Simulation summary

Crystal & Symmetry & System & Method & Remark & Result \\
\hline
BaGeTeO6 & P-6c2, hexagonal & holes & HSE06 + spin-orbit coupling & - & Seebeck coefficient S at T = 900 K and doping concentration 1e+18 cm⁻³ 830 μV/K; Seebeck coefficient S at T = 900 K and doping concentration 1e+19 cm⁻³ 632 μV/K; Seebeck coefficient S at T = 900 K and doping concentration 1e+20 cm⁻³ 434 μV/K; Seebeck coefficient S at T = 900 K and doping concentration 1e+21 cm⁻³ 240 μV/K \\
BiO2 & C2/c, monoclinic & electrons & r²SCAN + spin-orbit coupling & - & Seebeck coefficient S at T = 900 K and doping concentration 1e+18 cm⁻³ -673 μV/K; Seebeck coefficient S at T = 900 K and doping concentration 1e+19 cm⁻³ -475 μV/K; Seebeck coefficient S at T = 900 K and doping concentration 1e+20 cm⁻³ -280 μV/K; Seebeck coefficient S at T = 900 K and doping concentration 1e+21 cm⁻³ -104 μV/K \\
Ca2GeS3 & Immm & electrons & HSE06 + spin-orbit coupling & - & Seebeck coefficient S at T = 900 K and doping concentration 1e+18 cm⁻³ -648 μV/K; Seebeck coefficient S at T = 900 K and doping concentration 1e+19 cm⁻³ -450 μV/K; Seebeck coefficient S at T = 900 K and doping concentration 1e+20 cm⁻³ -256 μV/K; Seebeck coefficient S at T = 900 K and doping concentration 1e+21 cm⁻³ -91 μV/K \\
SrV2F12 & P-4m2, tetragonal & electrons & r²SCAN + spin-orbit coupling & The electrons are so heavy that they may hop rather than move in bands, which the calculation assumes & Seebeck coefficient S at T = 900 K and doping concentration 1e+18 cm⁻³ -862 μV/K; Seebeck coefficient S at T = 900 K and doping concentration 1e+19 cm⁻³ -664 μV/K; Seebeck coefficient S at T = 900 K and doping concentration 1e+20 cm⁻³ -465 μV/K; Seebeck coefficient S at T = 900 K and doping concentration 1e+21 cm⁻³ -268 μV/K \\
strontium ye'elimite (Sr4Al6O12(SO4)) & I-43m, cubic & electrons & HSE06 + spin-orbit coupling & - & Seebeck coefficient S at T = 900 K and doping concentration 1e+18 cm⁻³ -548 μV/K; Seebeck coefficient S at T = 900 K and doping concentration 1e+19 cm⁻³ -351 μV/K; Seebeck coefficient S at T = 900 K and doping concentration 1e+20 cm⁻³ -166 μV/K \\
Ca2YNbO6 & P2_1/c, monoclinic & holes & r²SCAN + spin-orbit coupling & - & Seebeck coefficient S at T = 900 K and doping concentration 1e+18 cm⁻³ 863 μV/K; Seebeck coefficient S at T = 900 K and doping concentration 1e+19 cm⁻³ 664 μV/K; Seebeck coefficient S at T = 900 K and doping concentration 1e+20 cm⁻³ 466 μV/K; Seebeck coefficient S at T = 900 K and doping concentration 1e+21 cm⁻³ 268 μV/K \\
RhAsP & P2_1/c, monoclinic & electrons & r²SCAN + spin-orbit coupling & The undoped crystal's own electrons and holes change the coefficient by 10 μV/K or more up to 10¹⁹ per cm³ at 600 K and up to 10²⁰ at 900 K, and the second set's often at heavier doping and lower temperature too. Those values, of which some even have their sign reversed, hang on the gap, and on giving electrons and holes the same relaxation time. r2SCAN usually makes a gap too narrow. HSE06 gives these bands a gap of 0.87 eV & Seebeck coefficient S at T = 900 K and doping concentration 1e+18 cm⁻³ 212 μV/K; Seebeck coefficient S at T = 900 K and doping concentration 1e+19 cm⁻³ 7 μV/K; Seebeck coefficient S at T = 900 K and doping concentration 1e+20 cm⁻³ -402 μV/K; Seebeck coefficient S at T = 900 K and doping concentration 1e+21 cm⁻³ -231 μV/K \\
Rb2ZnH4 & Pnma, orthorhombic & electrons & r²SCAN + spin-orbit coupling & - & Seebeck coefficient S at T = 900 K and doping concentration 1e+18 cm⁻³ -702 μV/K; Seebeck coefficient S at T = 900 K and doping concentration 1e+19 cm⁻³ -504 μV/K; Seebeck coefficient S at T = 900 K and doping concentration 1e+20 cm⁻³ -307 μV/K; Seebeck coefficient S at T = 900 K and doping concentration 1e+21 cm⁻³ -123 μV/K \\
AgMg2AlSe4 & I-42m, tetragonal & holes & r²SCAN + spin-orbit coupling & - & Seebeck coefficient S at T = 900 K and doping concentration 1e+18 cm⁻³ 824 μV/K; Seebeck coefficient S at T = 900 K and doping concentration 1e+19 cm⁻³ 625 μV/K; Seebeck coefficient S at T = 900 K and doping concentration 1e+20 cm⁻³ 427 μV/K; Seebeck coefficient S at T = 900 K and doping concentration 1e+21 cm⁻³ 228 μV/K \\
cubic Rb2KInF6 & - & holes & r²SCAN + spin-orbit coupling & - & Seebeck coefficient S at T = 900 K and doping concentration 1e+18 cm⁻³ 871 μV/K; Seebeck coefficient S at T = 900 K and doping concentration 1e+19 cm⁻³ 673 μV/K; Seebeck coefficient S at T = 900 K and doping concentration 1e+20 cm⁻³ 474 μV/K; Seebeck coefficient S at T = 900 K and doping concentration 1e+21 cm⁻³ 275 μV/K \\
BiPd2O4 & P-1, triclinic & electrons & HSE06 + spin-orbit coupling & - & Seebeck coefficient S at T = 900 K and doping concentration 1e+18 cm⁻³ 130 μV/K; Seebeck coefficient S at T = 900 K and doping concentration 1e+19 cm⁻³ 73 μV/K; Seebeck coefficient S at T = 900 K and doping concentration 1e+20 cm⁻³ -242 μV/K; Seebeck coefficient S at T = 900 K and doping concentration 1e+21 cm⁻³ -154 μV/K \\
N-Nb2O5 & - & electrons & HSE06 + spin-orbit coupling & - & Seebeck coefficient S at T = 900 K and doping concentration 1e+18 cm⁻³ -587 μV/K; Seebeck coefficient S at T = 900 K and doping concentration 1e+19 cm⁻³ -389 μV/K; Seebeck coefficient S at T = 900 K and doping concentration 1e+20 cm⁻³ -197 μV/K; Seebeck coefficient S at T = 900 K and doping concentration 1e+21 cm⁻³ -44 μV/K \\
Sr2PO3N & Pnma, orthorhombic & electrons & r²SCAN + spin-orbit coupling & - & Seebeck coefficient S at T = 900 K and doping concentration 1e+18 cm⁻³ -551 μV/K; Seebeck coefficient S at T = 900 K and doping concentration 1e+19 cm⁻³ -354 μV/K; Seebeck coefficient S at T = 900 K and doping concentration 1e+20 cm⁻³ -172 μV/K; Seebeck coefficient S at T = 900 K and doping concentration 1e+21 cm⁻³ -75 μV/K \\
TlCuHfSe3 & Cmcm, orthorhombic & electrons & HSE06 + spin-orbit coupling & - & Seebeck coefficient S at T = 900 K and doping concentration 1e+18 cm⁻³ -714 μV/K; Seebeck coefficient S at T = 900 K and doping concentration 1e+19 cm⁻³ -538 μV/K; Seebeck coefficient S at T = 900 K and doping concentration 1e+20 cm⁻³ -341 μV/K; Seebeck coefficient S at T = 900 K and doping concentration 1e+21 cm⁻³ -144 μV/K \\
Sr2OTe & P4/nmm, tetragonal & holes & HSE06 + spin-orbit coupling & - & Seebeck coefficient S at T = 900 K and doping concentration 1e+18 cm⁻³ 680 μV/K; Seebeck coefficient S at T = 900 K and doping concentration 1e+19 cm⁻³ 482 μV/K; Seebeck coefficient S at T = 900 K and doping concentration 1e+20 cm⁻³ 286 μV/K; Seebeck coefficient S at T = 900 K and doping concentration 1e+21 cm⁻³ 120 μV/K \\
calcite CaCO3 & - & holes & r²SCAN + spin-orbit coupling & - & Seebeck coefficient S at T = 900 K and doping concentration 1e+18 cm⁻³ 860 μV/K; Seebeck coefficient S at T = 900 K and doping concentration 1e+19 cm⁻³ 662 μV/K; Seebeck coefficient S at T = 900 K and doping concentration 1e+20 cm⁻³ 463 μV/K; Seebeck coefficient S at T = 900 K and doping concentration 1e+21 cm⁻³ 264 μV/K \\
CrB-type VB & Cmcm & electrons & HSE06 + spin-orbit coupling & - & Seebeck coefficient S at T = 900 K and doping concentration 1e+18 cm⁻³ -40 μV/K; Seebeck coefficient S at T = 900 K and doping concentration 1e+19 cm⁻³ -40 μV/K; Seebeck coefficient S at T = 900 K and doping concentration 1e+20 cm⁻³ -39 μV/K; Seebeck coefficient S at T = 900 K and doping concentration 1e+21 cm⁻³ -38 μV/K \\
C4H14CaN2O7 & P-1, triclinic & electrons & r²SCAN + spin-orbit coupling & - & Seebeck coefficient S at T = 900 K and doping concentration 1e+18 cm⁻³ -728 μV/K; Seebeck coefficient S at T = 900 K and doping concentration 1e+19 cm⁻³ -530 μV/K; Seebeck coefficient S at T = 900 K and doping concentration 1e+20 cm⁻³ -330 μV/K; Seebeck coefficient S at T = 900 K and doping concentration 1e+21 cm⁻³ -123 μV/K \\
SrCu2F8 & I422, tetragonal & holes & r²SCAN + spin-orbit coupling & The holes are so heavy that they may hop rather than move in bands, which the calculation assumes & Seebeck coefficient S at T = 900 K and doping concentration 1e+18 cm⁻³ 871 μV/K; Seebeck coefficient S at T = 900 K and doping concentration 1e+19 cm⁻³ 678 μV/K; Seebeck coefficient S at T = 900 K and doping concentration 1e+20 cm⁻³ 480 μV/K; Seebeck coefficient S at T = 900 K and doping concentration 1e+21 cm⁻³ 281 μV/K \\
Cu2BeSiSe4 & I-42m, tetragonal & electrons & r²SCAN + spin-orbit coupling & The undoped crystal's own electrons and holes change the coefficient by 10 μV/K or more up to 10¹⁸ per cm³ at 900 K, and the second set's often at heavier doping and lower temperature too. Those values hang on the gap, and on giving electrons and holes the same relaxation time. r2SCAN usually makes a gap too narrow. HSE06 gives these bands a gap of 1.63 eV & Seebeck coefficient S at T = 900 K and doping concentration 1e+18 cm⁻³ -558 μV/K; Seebeck coefficient S at T = 900 K and doping concentration 1e+19 cm⁻³ -423 μV/K; Seebeck coefficient S at T = 900 K and doping concentration 1e+20 cm⁻³ -238 μV/K; Seebeck coefficient S at T = 900 K and doping concentration 1e+21 cm⁻³ -117 μV/K \\
Ba2BiAlO6 & Fm-3m, cubic & electrons & HSE06 + spin-orbit coupling & - & Seebeck coefficient S at T = 900 K and doping concentration 1e+18 cm⁻³ -425 μV/K; Seebeck coefficient S at T = 900 K and doping concentration 1e+19 cm⁻³ -234 μV/K; Seebeck coefficient S at T = 900 K and doping concentration 1e+20 cm⁻³ -86 μV/K \\
AgScCr2O8 & I-4m2, tetragonal & electrons & HSE06 + spin-orbit coupling & - & Seebeck coefficient S at T = 900 K and doping concentration 1e+18 cm⁻³ -689 μV/K; Seebeck coefficient S at T = 900 K and doping concentration 1e+19 cm⁻³ -491 μV/K; Seebeck coefficient S at T = 900 K and doping concentration 1e+20 cm⁻³ -297 μV/K; Seebeck coefficient S at T = 900 K and doping concentration 1e+21 cm⁻³ -138 μV/K \\
LaAgZnAs2 & P3m1, trigonal & electrons & HSE06 + spin-orbit coupling & - & Seebeck coefficient S at T = 900 K and doping concentration 1e+18 cm⁻³ -253 μV/K; Seebeck coefficient S at T = 900 K and doping concentration 1e+19 cm⁻³ -482 μV/K; Seebeck coefficient S at T = 900 K and doping concentration 1e+20 cm⁻³ -304 μV/K; Seebeck coefficient S at T = 900 K and doping concentration 1e+21 cm⁻³ -148 μV/K \\
ScSnNbO6 & P4_2nm, tetragonal & holes & r²SCAN + spin-orbit coupling & - & Seebeck coefficient S at T = 900 K and doping concentration 1e+18 cm⁻³ 714 μV/K; Seebeck coefficient S at T = 900 K and doping concentration 1e+19 cm⁻³ 516 μV/K; Seebeck coefficient S at T = 900 K and doping concentration 1e+20 cm⁻³ 320 μV/K; Seebeck coefficient S at T = 900 K and doping concentration 1e+21 cm⁻³ 140 μV/K \\
SrMgH4 & Cmc2_1, orthorhombic & holes & HSE06 + spin-orbit coupling & - & Seebeck coefficient S at T = 900 K and doping concentration 1e+18 cm⁻³ 658 μV/K; Seebeck coefficient S at T = 900 K and doping concentration 1e+19 cm⁻³ 460 μV/K; Seebeck coefficient S at T = 900 K and doping concentration 1e+20 cm⁻³ 273 μV/K; Seebeck coefficient S at T = 900 K and doping concentration 1e+21 cm⁻³ 122 μV/K \\
CuAu-I-type GaSb0.5As0.5 & - & holes & HSE06 + spin-orbit coupling & - & Seebeck coefficient S at T = 900 K and doping concentration 1e+18 cm⁻³ 78 μV/K; Seebeck coefficient S at T = 900 K and doping concentration 1e+19 cm⁻³ 352 μV/K; Seebeck coefficient S at T = 900 K and doping concentration 1e+20 cm⁻³ 193 μV/K \\
Ca2Bi2O2Se3 & C2/m, monoclinic & electrons & r²SCAN + spin-orbit coupling & The undoped crystal's own electrons and holes change the coefficient by 10 μV/K or more up to 10¹⁹ per cm³ at 900 K, and the second set's often at heavier doping and lower temperature too. Those values hang on the gap, and on giving electrons and holes the same relaxation time. r2SCAN usually makes a gap too narrow. HSE06 gives these bands a gap of 0.97 eV & Seebeck coefficient S at T = 900 K and doping concentration 1e+18 cm⁻³ -198 μV/K; Seebeck coefficient S at T = 900 K and doping concentration 1e+19 cm⁻³ -505 μV/K; Seebeck coefficient S at T = 900 K and doping concentration 1e+20 cm⁻³ -325 μV/K; Seebeck coefficient S at T = 900 K and doping concentration 1e+21 cm⁻³ -141 μV/K \\
MgZn2N2 & P-3m1, trigonal & holes & HSE06 + spin-orbit coupling & - & Seebeck coefficient S at T = 900 K and doping concentration 1e+18 cm⁻³ 738 μV/K; Seebeck coefficient S at T = 900 K and doping concentration 1e+19 cm⁻³ 540 μV/K; Seebeck coefficient S at T = 900 K and doping concentration 1e+20 cm⁻³ 344 μV/K; Seebeck coefficient S at T = 900 K and doping concentration 1e+21 cm⁻³ 170 μV/K \\
Al2BiAs & I-42d & holes & HSE06 + spin-orbit coupling & - & Seebeck coefficient S at T = 900 K and doping concentration 1e+18 cm⁻³ 608 μV/K; Seebeck coefficient S at T = 900 K and doping concentration 1e+19 cm⁻³ 416 μV/K; Seebeck coefficient S at T = 900 K and doping concentration 1e+20 cm⁻³ 231 μV/K; Seebeck coefficient S at T = 900 K and doping concentration 1e+21 cm⁻³ 90 μV/K \\
Ba2GeTe2S2 & P21/m & electrons & r²SCAN + spin-orbit coupling & The undoped crystal's own electrons and holes change the coefficient by 10 μV/K or more up to 10¹⁸ per cm³ at 900 K, and the second set's often at heavier doping and lower temperature too. Those values hang on the gap, and on giving electrons and holes the same relaxation time. r2SCAN usually makes a gap too narrow. HSE06 gives these bands a gap of 1.49 eV & Seebeck coefficient S at T = 900 K and doping concentration 1e+18 cm⁻³ -615 μV/K; Seebeck coefficient S at T = 900 K and doping concentration 1e+19 cm⁻³ -428 μV/K; Seebeck coefficient S at T = 900 K and doping concentration 1e+20 cm⁻³ -238 μV/K; Seebeck coefficient S at T = 900 K and doping concentration 1e+21 cm⁻³ -84 μV/K \\
ZnV2O6 & P-1, triclinic & electrons & HSE06 + spin-orbit coupling & - & Seebeck coefficient S at T = 900 K and doping concentration 1e+18 cm⁻³ -793 μV/K; Seebeck coefficient S at T = 900 K and doping concentration 1e+19 cm⁻³ -594 μV/K; Seebeck coefficient S at T = 900 K and doping concentration 1e+20 cm⁻³ -396 μV/K; Seebeck coefficient S at T = 900 K and doping concentration 1e+21 cm⁻³ -199 μV/K \\
CsSCN & Pnma & holes & HSE06 + spin-orbit coupling & - & Seebeck coefficient S at T = 900 K and doping concentration 1e+18 cm⁻³ 828 μV/K; Seebeck coefficient S at T = 900 K and doping concentration 1e+19 cm⁻³ 630 μV/K; Seebeck coefficient S at T = 900 K and doping concentration 1e+20 cm⁻³ 431 μV/K; Seebeck coefficient S at T = 900 K and doping concentration 1e+21 cm⁻³ 230 μV/K \\